Simulation summary

We ran r²SCAN+rVV10 shifted to the HSE06 gap on orthorhombic O17Pb15Ti (space group Pmm2) and found that its refractive index along the a axis at 589 nm is 2.61, its refractive index at 589 nm for light polarized along b is 2.63 and its refractive index at 589 nm for light polarized along c is 2.51.

When Cu2HfSeS2 (space group C2/m) is calculated with r²SCAN shifted to the HSE06 gap, the refractive index at 589 nm for light polarized along b is 3.20, the RI at 589 nm (vibration direction 20° from a) is 3.20 and the n(589 nm) at 27° from c is 3.49.

When tetragonal Br5Ca2Cs3I2 (space group I4/mmm) is calculated with r²SCAN+rVV10 shifted to the HSE06 gap, the refractive index perpendicular to the c axis at 589 nm is 1.79 and the refractive index at 589 nm for light polarized along c is 1.80.

When monoclinic HKSn (space group P21/m) is calculated with r²SCAN+rVV10 shifted to the HSE06 gap, the RI at 589 nm (vibration direction 5° from a) is 2.46, the n (λ = 589 nm, E nearly ⊥ ab) is 3.08 and the refractive index at 589 nm for light polarized along b is 4.49.

We ran r²SCAN+rVV10 shifted to the HSE06 gap on monoclinic CeLaRb2S4 (space group P2/m) and found that its refractive index along c* at a wavelength of 589 nm is 1.97, its refractive index at 589 nm for light polarized along b is 2.07 and its refractive index along the a axis at 589 nm is 2.07.

We ran r²SCAN shifted to the HSE06 gap+SOC on trigonal B2Cl8RbTl (space group P-3) and found that its refractive index perpendicular to the c axis at 589 nm is 1.75 and its refractive index at 589 nm for light polarized along c is 1.74.

When triclinic PdC6N4H8Cl2 (space group P-1) is calculated with r²SCAN+rVV10 shifted to the HSE06 gap, the RI at 589 nm (vibration direction 26° from a) is 1.59, the n(589 nm) at 45° from c is 1.94 and the refractive index at 589 nm in a direction 22° from the b axis is 1.99.

We ran r²SCAN+U shifted to the HSE06 gap on FeBPO4(OH)2 (space group P3221) and found that its refractive index perpendicular to the c axis at 589 nm is 1.64 and its refractive index at 589 nm for light polarized along c is 1.68.

When triclinic C16H28Cl2F6P2Pd (space group P-1) is calculated with r²SCAN+rVV10 shifted to the HSE06 gap, the refractive index at 589 nm in a direction 18° from the b axis is 1.65, the n(589 nm) at 35° from c is 1.72 and the RI at 589 nm (vibration direction 36° from a) is 1.75.

When monoclinic Na2PtS3 (space group C2/m) is calculated with r²SCAN shifted to the HSE06 gap, the refractive index along c* at a wavelength of 589 nm is 2.86, the refractive index along the a axis at 589 nm is 3.40 and the refractive index at 589 nm for light polarized along b is 3.45.

We ran r²SCAN+rVV10 shifted to the HSE06 gap on triclinic BaCl8H2Pd (space group P-1) and found that its n(589 nm) at 23° from c is 2.19, its RI at 589 nm (vibration direction 33° from a) is 2.27 and its refractive index at 589 nm in a direction 25° from the b axis is 2.33.

When monoclinic I2O2Sr3 (space group C2/m) is calculated with r²SCAN+rVV10 shifted to the HSE06 gap, the refractive index along a* (λ = 589 nm) is 1.91, the refractive index at 589 nm for light polarized along b is 1.96 and the refractive index at 589 nm for light polarized along c is 1.99.

We ran r²SCAN+rVV10 shifted to the HSE06 gap on monoclinic C15H12ClN3O5 (space group P21) and found that its RI at 589 nm (vibration direction 42° from a) is 1.81, its refractive index at 589 nm for light polarized along b is 2.19 and its n(589 nm) at 37° from c is 2.21.

We ran r²SCAN+rVV10 shifted to the HSE06 gap on trigonal Ca2I6Mg (space group P-31m) and found that its refractive index perpendicular to the c axis at 589 nm is 2.05 and its refractive index at 589 nm for light polarized along c is 2.01.

When monoclinic La2MoN4 (space group P21/c) is calculated with r²SCAN shifted to the HSE06 gap, the n(589 nm) at 6° from c is 2.82, the principal refractive index at 589 nm (axis close to the bc-plane normal) is 2.94 and the refractive index at 589 nm for light polarized along b is 2.99.

When 3R-MoSeS (space group R3m) is calculated with r²SCAN+rVV10 shifted to the HSE06 gap, the refractive index perpendicular to the c axis at 589 nm is 4.92 and the refractive index at 589 nm for light polarized along c is 3.35.

When Al2O3 (space group R3m) is calculated with r²SCAN shifted to the HSE06 gap, the refractive index perpendicular to the c axis at 589 nm is 1.74 and the refractive index at 589 nm for light polarized along c is 1.69. Experiment gives Al2O3 (corundum, R-3c) a refractive index of 1.768 (at 589.3 nm, in the basal plane, 293 K). Experiment gives Al2O3 (sapphire, R-3c) a refractive index of 1.7604 (at 589.3 nm, along c, 293 K).

We ran r²SCAN+rVV10 shifted to the HSE06 gap on LaAsO3 (space group R-3m) and found that its refractive index perpendicular to the c axis at 589 nm is 1.92 and its refractive index at 589 nm for light polarized along c is 1.86.

When monoclinic BiI3O9 (space group P21/c) is calculated with r²SCAN shifted to the HSE06 gap+SOC, the refractive index at 589 nm for light polarized along b is 2.16, the n(589 nm) at 11° from c is 2.19 and the RI at 589 nm (vibration direction 35° from a) is 2.28.

We ran r²SCAN+rVV10 shifted to the HSE06 gap on PbSnS2 (space group Pmc21) and found that its refractive index along the a axis at 589 nm is 4.50, its refractive index at 589 nm for light polarized along b is 4.26 and its refractive index at 589 nm for light polarized along c is 4.15.

When rhombohedral Sb2SeTe2 (space group R3m) is calculated with r²SCAN+rVV10 shifted to the HSE06 gap, the refractive index perpendicular to the c axis at 589 nm is 5.31 and the refractive index at 589 nm for light polarized along c is 7.10.

We ran r²SCAN+U shifted to the HSE06 gap on monoclinic F6Mn2Na4O7P2 (space group P2/c) and found that its refractive index at 589 nm for light polarized along b is 1.55, its RI at 589 nm (vibration direction 61° from a) is 1.55 and its n(589 nm) at 21° from c is 1.63.

We ran r²SCAN shifted to the HSE06 gap on monoclinic BrNd3S8Si2 (space group C2/c) and found that its RI at 589 nm (vibration direction 9° from a) is 2.47, its refractive index at 589 nm for light polarized along b is 2.48 and its n (λ = 589 nm, E nearly ⊥ ab) is 2.51.

We ran r²SCAN+rVV10 shifted to the HSE06 gap on Tl3TeCl7 (space group Cm) and found that its n (λ = 589 nm, E nearly ⊥ ab) is 2.20, its refractive index at 589 nm for light polarized along b is 2.26 and its RI at 589 nm (vibration direction 3° from a) is 2.34.